DFT results

ordered AuIn0.5Al0.5 [P21/m, #11] | DFT (r2SCAN) | V_zz(In): 1.50 ×10²¹ V/m² | indium electric field gradient (EFG) asymmetry parameter: 0.06 | magnitude of the In quadrupole coupling constant: 27.9 MHz | highest nuclear quadrupole resonance frequency of indium: 4.65 MHz | V_zz(Al): 1.53 ×10²¹ V/m² | aluminum electric field gradient (EFG) asymmetry parameter: 0.82
CuRu2Sc4 [R-3m, #166] | DFT (r2SCAN) | V_zz(Ru): 1.28 ×10²¹ V/m² | ruthenium electric field gradient (EFG) asymmetry parameter: 0.00 | magnitude of the Ru quadrupole coupling constant: 14.2 MHz | highest nuclear quadrupole resonance frequency of ruthenium: 4.26 MHz | V_zz(Cu): 0.72 ×10²¹ V/m² | copper electric field gradient (EFG) asymmetry parameter: 0.00
LiPuO6As [P-1, #2] | DFT (r2SCAN) | V_zz(Li): 0.141 ×10²¹ V/m² | lithium electric field gradient (EFG) asymmetry parameter: 0.55 | magnitude of the Li quadrupole coupling constant: 0.137 MHz | highest nuclear quadrupole resonance frequency of lithium: 0.072 MHz | V_zz(As): -1.00 ×10²¹ V/m² | arsenic electric field gradient (EFG) asymmetry parameter: 0.72
Rb2SrSn2Te4 [C2/m] | r²SCAN+rVV10 | V_zz(Rb): -2.11 ×10²¹ V/m² | rubidium electric field gradient (EFG) asymmetry parameter: 0.14 | magnitude of the Rb quadrupole coupling constant: 6.80 MHz | highest nuclear quadrupole resonance frequency of rubidium: 3.41 MHz | V_zz(Sr): 1.32 ×10²¹ V/m² | strontium electric field gradient (EFG) asymmetry parameter: 0.79
LiNpTi2O8 [C2/m] | DFT (r2SCAN) | V_zz(Li): 0.136 ×10²¹ V/m² | lithium electric field gradient (EFG) asymmetry parameter: 0.51 | magnitude of the Li quadrupole coupling constant: 0.131 MHz | highest nuclear quadrupole resonance frequency of lithium: 0.068 MHz | V_zz(Np): 94.2 ×10²¹ V/m² | neptunium electric field gradient (EFG) asymmetry parameter: 0.08
U2SrCs2O7 [I4/mmm, #139] | r²SCAN+U | V_zz(Cs): 3.21 ×10²¹ V/m² | cesium electric field gradient (EFG) asymmetry parameter: 0.00 | magnitude of the Cs quadrupole coupling constant: 0.266 MHz | highest nuclear quadrupole resonance frequency of cesium: 0.057 MHz | V_zz(Sr): -0.57 ×10²¹ V/m² | strontium electric field gradient (EFG) asymmetry parameter: 0.01
C28H30N4NiO8 [P-1, #2] | r²SCAN+rVV10 | V_zz(Ni): -4.31 ×10²¹ V/m² | nickel electric field gradient (EFG) asymmetry parameter: 0.44 | magnitude of the Ni quadrupole coupling constant: 16.9 MHz | highest nuclear quadrupole resonance frequency of nickel: 8.72 MHz
K2Pd(OH)6 [R-3] | DFT (r2SCAN) | V_zz(K): -0.75 ×10²¹ V/m² | potassium electric field gradient (EFG) asymmetry parameter: 0.00 | magnitude of the K quadrupole coupling constant: 1.09 MHz | highest nuclear quadrupole resonance frequency of potassium: 0.547 MHz | V_zz(O): -14.0 ×10²¹ V/m² | oxygen electric field gradient (EFG) asymmetry parameter: 0.57